DFT results

Q: What does DFT (r2SCAN) give for SiO2(amorphous)/HfO2(largely crystalline) with a layer of 50% Ga–50% Mo mixed oxide (remark: a learned potential made the glass)?
A: The change in thickness on adding the layer is 3.352 angstrom.